r2SCAN+rVV10 gives Cr3N2 (space group R-3c) (remark: the magnetic order is undecided) a total magnetic moment per formula unit of 0.00 μB.
r2SCAN+U predicts that monoclinic MgNiPuO₆ (space group #15) has a total magnetic moment per formula unit of 0.00 μB.
r2SCAN+rVV10 gives Mg2CdBi2 (space group P21/m) a total magnetic moment per formula unit of 0.00 μB.
r²SCAN predicts that orthorhombic aluminum fluoride oxide (space group #31) has a total magnetic moment per formula unit of 0.00 μB.
BLYP predicts that rhombohedral NaRhF₆ (space group #148) (remark: other calculations of this phase find no net moment) has a total magnetic moment per formula unit of 2.0 μB.
r²SCAN predicts that orthorhombic BaNiSn₄ (space group #63) has a total magnetic moment per formula unit of 0.00 μB.
r²SCAN predicts that monoclinic K₃Na₂Sr₃Nb₄Mo₄O₂₄ (space group #5) (remark: the magnetic order is undecided) has a total magnetic moment per formula unit of 1.12 μB.
HSE06+D3 gives monoclinic rubidium tetrabromoaurate(III) (space group #14) a total magnetic moment per formula unit of 0.00 μB.